Computed values

1. monoclinic RuCoSi2 (#4): LDA total magnetic moment 0.00 μB/formula unit